Calculated properties

Q: What does HSE06 hybrid DFT give for BeAg2SiTe3Se (P1)?
A: The volume of the conventional unit cell is 212.3 Å³ and the number of formula units Z is 1.

Task: estimate the DFT-LDA result for CdPSe$_3$ (R$\bar{3}$).
Answer: volume of the conventional unit cell (hexagonal axes) 701.9 Å³, number of formula units Z 6 and volume per atom 23.40 Å³

Q: What does HSE06+D3 give for CaTe (calcium telluride) (P6$_3$/mmc)?
A: The volume of the conventional unit cell (4 atoms) is 150.8 Å³.

Q: What does HSE06 hybrid DFT give for HfSe$_2$ (hafnium diselenide) (Pbca)?
A: The volume of the conventional unit cell is 543.1 Å³ and the number of formula units Z is 8.

Task: estimate the r2SCAN meta-GGA result for Pd$_{14}$GaTe (Amm2).
Answer: volume of the conventional unit cell 491.2 Å³ and number of formula units Z 2

Q: What does r2SCAN meta-GGA give for defect chalcopyrite HgAl$_2$S$_4$?
A: The volume of the conventional unit cell is 317.9 Å³, the number of formula units Z is 2 and the volume per atom is 22.71 Å³.

Task: estimate the PBE+D3(BJ) result for h-MgO (P63/mmc).
Answer: volume of the conventional unit cell 45.67 Å³ and number of formula units Z 2

Q: What does r2SCAN meta-GGA give for ScHfFe3Ga (P-3m1)?
A: The volume of the conventional unit cell (12 atoms) is 179.0 Å³.

Task: estimate the SCAN result for Mg$_3$N$_2$ (magnesium nitride) (P6$_3$/mmc).
Answer: volume of the conventional unit cell (Z = 2) 124.0 Å³

Q: What does r2SCAN meta-GGA give for MgCu$_2$Te$_2$ (P$\bar{4}$m2)?
A: The volume of the conventional unit cell (5 atoms) is 119.3 Å³.

Q: What does r2SCAN+rVV10 give for Rb3U2HfTe6 (C2/m)?
A: The volume of the conventional unit cell is 869.8 Å³ and the number of atoms in the cell is 24.

Task: estimate the r2SCAN+rVV10 result for PtVSbS$_6$ (P$\bar{1}$).
Answer: volume of the conventional unit cell 368.6 Å³, number of atoms in the cell 18 and volume per atom 20.48 Å³

Task: estimate the GGA-PBEsol result for Pd2CrNiO4 (P2/m).
Answer: volume of the conventional unit cell 85.54 Å³ and number of atoms in the cell 8

Q: What does PET-OMat-S (machine-learned potential) give for TiMoC (P3m1)?
A: The volume of the conventional unit cell (3 atoms) is 38.06 Å³.

Q: What does SevenNet-0 (machine-learned potential) give for Li$_4$NiF$_7$ (F$\bar{4}$3m)?
A: The volume of the conventional unit cell is 605.1 Å³ and the number of atoms in the cell is 48.

Q: What does r2SCAN+rVV10 give for K2NiF4-type Rb2ZnF4 (I4/mmm)?
A: The volume of the conventional unit cell (14 atoms) is 228.5 Å³.

Q: What does GGA-PBEsol give for B3AlP3As (Amm2)?
A: The volume of the conventional unit cell (16 atoms) is 227.2 Å³.

Task: estimate the r2SCAN meta-GGA result for Sr$_2$SnO$_4$ (strontium orthostannate) (Cmce).
Answer: volume of the conventional unit cell (28 atoms) 416.1 Å³ and volume per atom 14.86 Å³

Q: What does PET-OMAD-S (machine-learned potential) give for rock-salt ZnO (Fm-3m)?
A: The volume of the conventional unit cell is 77.71 Å³, the number of formula units Z is 4 and the volume per atom is 9.714 Å³.

Q: What does r2SCAN meta-GGA give for W (tungsten)?
A: The volume of the conventional unit cell (2 atoms) is 31.95 Å³.

Q: What does EAM (force field) give for Ni (nickel) (Im$\bar{3}$m)?
A: The volume of the conventional unit cell is 22.10 Å³ and the number of atoms in the cell is 2.

Task: estimate the GGA-PBEsol result for Ti$_2$CuIn (P4/mmm).
Answer: volume of the conventional unit cell 64.13 Å³ and number of formula units Z 1

Task: estimate the SevenNet-l3i5 (machine-learned potential) result for TaNbC$_2$ (P$\bar{3}$m1).
Answer: volume of the conventional unit cell (4 atoms) 47.92 Å³

Q: What does GGA-PBEsol give for Ba$_2$Sc$_2$O$_5$ (P2$_1$/c)?
A: The volume of the conventional unit cell (Z = 2) is 386.4 Å³ and the volume per atom is 21.46 Å³.

Task: estimate the PET-OMat-S+D3(BJ) (machine-learned potential) result for SrCaO$_2$ (R$\bar{3}$m).
Answer: volume of the conventional unit cell (hexagonal axes) 185.1 Å³ and number of atoms in the cell 12

Q: What does r2SCAN meta-GGA give for double perovskite Sr$_2$CaIrO$_6$?
A: The volume of the conventional unit cell is 275.4 Å³ and the number of formula units Z is 2.

Task: estimate the DFT-LDA result for Mo$_4$ZnInC$_2$ (P$\bar{6}$m2).
Answer: volume of the conventional unit cell (8 atoms) 106.2 Å³

Q: What does N12 give for GaAlBNAs$_2$ (Cm)?
A: The volume of the conventional unit cell (Z = 4) is 371.9 Å³.

Q: What does GGA-PBE give for TiNbCu$_4$Al$_2$ (P4/mmm)?
A: The volume of the conventional unit cell is 112.1 Å³ and the number of formula units Z is 1.

Task: estimate the PET-OMAD-S (machine-learned potential) result for Cs$_2$BaSn$_2$S$_4$ (C2/m).
Answer: volume of the conventional unit cell 583.1 Å³ and number of atoms in the cell 18

Q: What does GGA-PBEsol give for cubic cesium tin chloride?
A: The volume of the conventional unit cell (5 atoms) is 167.8 Å³ and the volume per atom is 33.57 Å³.

Task: estimate the GGA-PBEsol result for NiSbAs (P2$_1$/c).
Answer: volume of the conventional unit cell 219.0 Å³ and number of atoms in the cell 12